Calculated properties

Hf3TiO8 (P-1), Hf vacancy, site 2i at 0.22 0.29 0.48 / r2SCAN with HSE06 band edges / unpaired electron number in the q = +3 state 1 / unpaired electron number in the q = +2 state 0.00 / unpaired electron number in the q = +1 state 1 / unpaired electron number in the q = 0 state 0.00 / unpaired electron number in the q = -1 state 1 / unpaired electron number in the q = -2 state 0.00
rhombohedral WNi2MgO6 (R3, rhombohedral) / r2SCAN+U / computed band gap 2.94 eV
orthorhombic FeScSi (Pnma, orthorhombic), (100) surface, Sc-terminated, with Fe beneath / r²SCAN / vacuum work function 2.84 eV
orthorhombic Pt5Mn (Cmmm, orthorhombic) / r²SCAN / lowest optical phonon frequency at Γ (imaginary shown as negative) 93.53 cm-1
orthorhombic ZnLaHg4 (Pmma, orthorhombic) / HSE12s / density of states N(E) averaged over approximately E_F ± 0.4 eV 0.327 states/eV per atom
orthorhombic HfY2S5 (Pbam, orthorhombic) / HSE06 / computed band gap 1.17 eV
monoclinic In2MgCu2S5 (Cm, monoclinic) / r2SCAN + spin-orbit coupling (remark: The undoped crystal's own electrons and holes change the coefficient by 10 μV/K or more up to 10¹⁹ per cm³ at 600 K and up to 10¹⁹ at 900 K, and the second set's often at heavier doping and lower temperature too. Those values, of which some even have their sign reversed, hang on the gap, and on giving electrons and holes the same relaxation time. r2SCAN usually makes a gap too narrow) / n_i at 300 K 3.7e+15 per cm³ / n_i at 600 K 5.5e+17 per cm³ / n_i at 900 K 3.9e+18 per cm³
Hf2Te3 (R-3) / r2SCAN+rVV10 / ω_p 2.70 eV / rms band velocity at the Fermi level 4.59 ×10⁵ m/s / λ × ρ_0 32.0 ×10⁻¹⁶ Ω m² / lowest free-carrier plasma energy 0.78 eV / plasma frequency along the direction where it is highest 3.26 eV / electrical resistivity times electron mean free path (ρ·λ) for transport along the best axis 22.1 ×10⁻¹⁶ Ω m²
orthorhombic Li2NaAsO4 (Pmn2_1, orthorhombic), T = 300 K / r²SCAN / third-order force as a percentage of the second-order force for classical thermal displacements 19 / percentage share of four-phonon interactions in the scattering of heat-conducting phonons 11 / percentage of lattice thermal conductivity from wave-like tunnelling 8
cubic Al3FeBa (Pm-3m, cubic), neutral aluminum-on-iron antisite (Al_Fe), supercell size: 35 atoms / PBEsol / density of states N(E) averaged over approximately E_F ± 0.4 eV 0.338 states/eV per atom
B3PAsSb (Cm) / PBEsol / lowest optical phonon frequency at Γ (imaginary shown as negative) 145.9 cm-1
rhombohedral ordered In0.5Ga2.5BSb4 (R3m, rhombohedral), uniaxial [11-20] strain of -3% / PBEsol / lowest optical phonon frequency at Γ (imaginary shown as negative) 21.98 cm-1